Calculated properties

We ran HSE06 hybrid DFT on an As atom occupying a Si lattice site next to a C atom occupying an O lattice site in low quartz (SiO2) (remark: As_Si–C_O(-3) has rearranged away from the named sites; the host may rearrange around As_Si–C_O(-3); As_Si–C_O(-3) may not be converged; As_Si–C_O can rearrange into a lower defect) and found that its metastable trap level Et − Ev (2-/3-) is 6.31 eV and its metastable trap depth Ec − Et (2-/3-) is 1.47 eV.
When a Cl atom occupying an O lattice site next to a Mg atom occupying a Zr lattice site in monoclinic ZrO2 (space group P21/c, No. 14) is calculated with r2SCAN meta-GGA, the metastable trap level Et − Ev (3+/2+) is 0.15 eV and the metastable trap level Et − Ev (0/1-) is 0.25 eV.
We ran r2SCAN meta-GGA on an As atom occupying a Te lattice site next to a P atom occupying a Te lattice site in cadmium telluride CdTe (remark: a lower state of As_Te–P_Te(+1) may be missing) and found that its metastable trap level Et − Ev (1+/0) is 0.19 eV.